Calculated properties

O4SrW [P4/nbm, tetragonal], substitutional F on the O site, growth conditions giving the lowest defect formation energy by r2SCAN with HSE06 band edges (remark: further charges may be stable) → charge-state +1 formation energy (EF at the VB maximum) -2.42 eV, charge-state 0 formation energy (EF at the VB maximum) 1.75 eV
Cu2HgIn2S5 [Cm], In on Cu's site, site 2a at 0 0 0, in the growth that favours it most by r2SCAN with HSE06 band edges (remark: further charges may be stable) → charge-state +2 formation energy (EF at the VB maximum) -0.28 eV, charge-state +1 formation energy (EF at the VB maximum) 0.45 eV, charge-state 0 formation energy (EF at the VB maximum) 1.18 eV